DFT results

1. monoclinic ZrTiVSe6 (space group Cm): PBEsol+DMFT (remark: doubtful: differences from other cells or methods may come from unequal k-meshes, smearings or other settings) electronic specific heat coefficient 33.381 mJ/(mol K²)